First-principles data

[r2SCAN with HSE06 band edges] tetragonal Li8N2Te [I41md], native N interstitial, in the growth that favours it most: formation energy (charge -3, Fermi level at VBM) = 10.37 eV